* Cd2Be2ZnTe5 [R3m]: SevenNet-0 (machine-learned potential) cell volume V (hexagonal axes) 872.0 Å³, number of atoms in the cell 30
* Na2Ti(PO4)2 [P-3]: r²SCAN cell volume V (13 atoms) 169.3 Å³
* thallium titanium fluoride TlTi2F7 [Cmmm]: r2SCAN+U cell volume V 275.8 Å³, number of atoms in the cell 20, volume per atom 13.79 Å³
* lithium sodium oxide LiNaO [I4/mmm]: GGA-PBE cell volume V 354.2 Å³, number of atoms in the cell 24